DFT results

HSE run on PtIrO4 [Cmmm] finished: calculated least direct gap = 0.08 eV
HSE run on triclinic C4H8Br4STe [P-1] finished: calculated least direct gap = 2.71 eV, calculated band gap with spin-orbit coupling = 2.48 eV, calculated least direct gap with spin-orbit coupling = 2.51 eV
r²SCAN run on Rb3CaV2O8 [C2/m] finished: calculated least direct gap = 1.36 eV
vdW-DF2 run on monoclinic erbium trichloride [C2/m] (remark: 4f levels left out) finished: calculated least direct gap = 4.70 eV